Formula & Symmetry & Functional & Unit cell volume [Å³] & Number of atoms in the cell & Volume per atom [Å³] \\
\hline
ZrNi$_4$Zn & F$\bar{4}$3m & PET-OMat-S (machine-learned potential) & 309.9 & 24 & 12.91 \\